Computed values

formula & symmetry & theory & remark & result & experimental value \\
\hline
LiIn(CO3)2 & R-3, no. 148 & hybrid DFT (HSE06) & - & calculated direct gap E_g^dir 6.24 eV; calculated band-gap energy (incl. SOC) 5.41 eV & - \\
TlOsTaO6 & Cm, no. 8 & hybrid DFT (HSE06) & - & calculated direct gap E_g^dir 0.97 eV & - \\
YRuO4 & P21/c & hybrid DFT (HSE06) & - & calculated direct gap E_g^dir 1.93 eV; calculated density 5.92 g/cm3; energy relative to the most stable decomposition products 20 meV per atom & - \\
RbTlEr4Ta2W4O24 & P2_1, no. 4 & PBE0 & 4f levels left out & calculated direct gap E_g^dir 6.56 eV & - \\
Na3Li2Br3Cl2 & I4/mmm, no. 139 & hybrid DFT (HSE06) & - & calculated direct gap E_g^dir 5.53 eV; calculated band-gap energy (incl. SOC) 5.36 eV; calculated smallest direct gap including spin–orbit coupling (SOC) 5.36 eV & - \\
A-type dysprosium oxide & - & GW (G₀W₀@r²SCAN) & 4f levels left out & calculated direct gap E_g^dir 6.47 eV; spectral weight of the quasiparticle peak at the VBM 0.78; QP weight at the CBM 0.84 & Dy2O3 (Ia-3): band gap = 5.0 eV \\
Li3HfV2S6 & C2/m, no. 12 & hybrid DFT (HSE06) & - & calculated direct gap E_g^dir 1.17 eV; calculated band-gap energy (incl. SOC) 1.15 eV & - \\
Ba2NbMoN5 & Cmc21 & DFT (r2SCAN) & - & calculated direct gap E_g^dir 2.06 eV & - \\
Rb2KZnCl5 & I4/mcm, no. 140 & hybrid DFT (HSE06) & - & calculated direct gap E_g^dir 5.78 eV; calculated band-gap energy (incl. SOC) 5.72 eV & - \\
CsNa2LaCl6 & R3 & hybrid DFT (HSE06) & - & calculated direct gap E_g^dir 6.60 eV; calculated band-gap energy (incl. SOC) 6.52 eV; calculated smallest direct gap including spin–orbit coupling (SOC) 6.55 eV & - \\
Ac6MnSi2S14 & P3, no. 143 & hybrid DFT (HSE06) & - & calculated direct gap E_g^dir 2.76 eV; calculated band-gap energy (incl. SOC) 2.72 eV & - \\
Gd3BiRu4O14 & R-3m, no. 166 & hybrid DFT (HSE06) & - & calculated direct gap E_g^dir 1.62 eV & - \\
Au2(SeO3)2(SeO4) & Cmc2_1, no. 36 & hybrid DFT (HSE06) & - & calculated direct gap E_g^dir 2.81 eV & - \\
Tl3Sc3HfS8 & R-3m, no. 166 & hybrid DFT (HSE06) & - & calculated direct gap E_g^dir 1.58 eV; calculated band-gap energy (incl. SOC) 1.40 eV; calculated smallest direct gap including spin–orbit coupling (SOC) 1.49 eV & - \\
In2ThSnTe4 & P2/m, no. 10 & hybrid DFT (HSE06) & - & calculated direct gap E_g^dir 0.62 eV; calculated band-gap energy (incl. SOC) 0.54 eV; calculated smallest direct gap including spin–orbit coupling (SOC) 0.59 eV & - \\
Cs2Cu3PdF12 & R-3m, no. 166 & hybrid DFT (HSE06) & - & calculated direct gap E_g^dir 2.99 eV & - \\